According to r2SCAN, amorphous SiO2/HfO2 with a mixed-oxide dipole layer (75% Lu, 25% Sc) (remark: a learned potential made the glass) has a ΔVth of -0.256 V, a thickness gain of 2.39 Å and a (E − E_crystalline oxide) per cation of 0.218 eV.

According to r2SCAN, amorphous SiO2/HfO2 with an oxide layer of B (remark: a learned potential made the glass) has a ΔVth of -0.070 V, a thickness gain of 2.22 Å and a (E − E_crystalline oxide) per cation of 0.133 eV.

According to r2SCAN, amorphous SiO2/HfO2 with an oxide layer of 50% Ta and 50% Tm (remark: a learned potential made the glass) has a ΔVth of -0.049 V, a thickness gain of 2.92 Å and a (E − E_crystalline oxide) per cation of 0.094 eV.

At the r2SCAN level, the amorphous-SiO2/mostly crystalline HfO2 interface with an oxide layer of Be and Mg in a 50:50 ratio at a dose of 10.9×10¹⁴ cations per cm² (remark: a learned potential made the glass; this method failed its lab check) shows a ΔVth of -0.399 V, a thickness gain of 1.904 Å and a (E − E_crystalline oxide) per cation of 0.263 eV.

According to r2SCAN, amorphous SiO2/largely crystalline HfO2 carrying 10.9×10¹⁴ cations/cm² of Tm oxide as a layer (remark: a learned potential made the glass; this method failed its lab check) has a ΔVth of -0.392 V, a thickness gain of 3.754 Å and a (E − E_crystalline oxide) per cation of 0.175 eV.